| Crystal | Space group | Case | Functional | Remark | Energy relative to the ferromagnetic start [meV per Fe atom] |
|---|---|---|---|---|---|
| BaLa2FeS5 | I4/mcm | no spin | MS-B86bl | doubtful: it includes the strain energy of another functional's geometry | 1187 |